1. Hf5Mn4Ru [P4/mmm]: PBEsol+DMFT electronic heat capacity coefficient γ 41.05 mJ/(mol K²)